According to HSE, a Si-on-Ga substitution in InGaZnO4 (P2/m) (ordered alloy phase) (remark: shallow levels aren't counted) has a charge state with the lowest formation energy at every EF in the gap of 1 e.